Calculated properties

- NpCu4Al8(101) surface (I4/mmm, tetragonal), Al termination above Al and Cu2Al2: r²SCAN vacuum work function 4.27 eV
- CaRu2As2(101) surface (I4/mmm, tetragonal), As termination above Ru: r²SCAN vacuum work function 4.59 eV
- CaScHf2N4(110) surface (Imma, orthorhombic), t_film = 11.4 Å: r2SCAN+D3(BJ)-ATM vacuum work function 1.88 eV
- Ba7Al4Ge9(111) surface (Fmm2, orthorhombic), 2 Ba termination above Ge: r²SCAN vacuum work function 2.11 eV
- SmPd2Ge2(103) surface (I4/mmm, tetragonal), Pd termination above Ge: r²SCAN vacuum work function 4.11 eV
- D022 TaPd3(112) surface (I4/mmm, tetragonal): r²SCAN vacuum work function 4.89 eV
- Cu2HgSnS4(101) surface (I-42m, tetragonal), S termination above Cu: r²SCAN vacuum work function 6.12 eV
- IrCu3Al6(11-20) surface (P3m1, trigonal), t_film = 8.3 Å: r²SCAN vacuum work function 4.72 eV
- La5AuSe4(011) surface (Immm, orthorhombic), Au termination above La: r2SCAN+rVV10 vacuum work function 2.92 eV
- MoMnAs2(011) surface (Pmn21, orthorhombic), As termination above As and 2 Mo: r²SCAN vacuum work function 4.74 eV
- BaPt3As(100) surface (Cmcm, orthorhombic), t_film = 12.7 Å: HSE12s vacuum work function 3.59 eV
- TbRh2Si2(101) surface (I4/mmm, tetragonal), a half-occupied layer of Tb termination above Rh: r²SCAN vacuum work function 3.48 eV